## monoclinic Ta₅Ru (C2/m)
MACE-MPA-0 (machine-learned potential) results
remark: without LO-TO splitting
maximum zone-center phonon frequency (no LO-TO splitting): 184 cm-1